DFT results

HSE06 hybrid DFT gives a statistically disordered mixed crystal of Al1.875Sc0.125O3 (R-3c) a bandgap calculated with spin–orbit coupling (SOC) of 7.56 eV.
r2SCAN meta-GGA gives trigonal InZn6Y2 (P-3m1) a bulk elastic modulus of 79 GPa.
r2SCAN meta-GGA gives A15 AuV3 (300 K) a phonon frequency below which 50% of the heat is carried of 78 1/cm and a phonon frequency below which 90% of the heat is carried of 211 1/cm.
r²SCAN shifted to the HSE06 gap predicts that monoclinic V2O9Se2 (P21/c) has a n∞ of 2.14, an electronic dielectric constant of 4.59, a refractive index at a wavelength of 589 nm of 2.25, a long-wavelength birefringence of 0.199, a Δn(589 nm) of 0.276 and an Abbe value of 13.